Simulation summary

DFT (PBEsol) gives ordered InSb0.75As0.25 [P3m1, No. 156] a cell volume (8 atoms) of 263.8 Å³.
hybrid DFT (HSE06) predicts that Be3 O4 Pb1 [P-62c, No. 190] has a unit-cell volume of 165.0 Å³ and a number of formula units Z of 2.
DFT (PBEsol) predicts that Al1 Co1 Ru1 [Pmm2, No. 25] (remark: not the ground state) has a cell volume V (6 atoms) of 72.43 Å³.
PET-OMat-S (machine-learned potential) gives C1 Mg1 N2 [I-42d, No. 122] a unit-cell volume of 457.3 Å³ and a number of atoms in the cell of 32.
r2SCAN+rVV10 predicts that H13 Hf9 O16 Ta10 [I-4m2, No. 119] has a unit cell volume (Z = 2) of 989.8 Å³ and a volume per atom of 10.31 Å³.
MACE-MPA-0 (machine-learned potential) predicts that PdAu2InSb [P3m1] (remark: doubtful: it relaxed to a cell whose proportions differ from the given one's by over 8%) has a conventional cell volume of 109.6 Å³ and a number of atoms in the cell of 5.
rVV10 predicts that Bi2PTe3 [Cm] has a volume of the unit cell (48 atoms) of 1597 Å³.
rigid-ion Morse (force field) predicts that ordered Ge0.5Si0.5O2 [Cmmm, No. 65] has a cell volume (12 atoms) of 106.4 Å³.
r2SCAN+rVV10 gives C18H20O2 [P-1] a cell volume (80 atoms) of 671.2 Å³.
Stillinger-Weber (force field) predicts that 9R-ZnS has a unit cell volume (hexagonal axes, Z = 9) of 355.5 Å³.
RPBE gives β-Cs2SO4 a cell volume of 673.1 Å³ and a number of atoms in the cell of 28.
DFT (r2SCAN) predicts that S2 Sn1 [Fd-3m, No. 227] has a cell volume V of 1135 Å³ and a number of atoms in the cell of 48.